DFT results

1. cubic NaBa2O6Br (Fm-3m), in the NaBa2O6I lattice: DFT (PBEsol) (remark: doubtful) static dielectric constant κ 16